DFT results

Calculations on TlCuHfS3 in Cmcm with r²SCAN yield a hole mass (along a) of 0.35 m_e and a hole mass (along c) of 0.94 m_e.
With GW (G0W0@r2SCAN), we obtain for Ge2BiGaSe5 in Cm a theoretical band gap of 0.96 eV.
Calculations on MnRhSi in Pnma with r²SCAN yield a bulk modulus of 156 GPa.
With r²SCAN, we obtain for PdAgZn4 in C2/m a resistivity times mean free path along worst axis of 12.1 ×10⁻¹⁶ Ω m².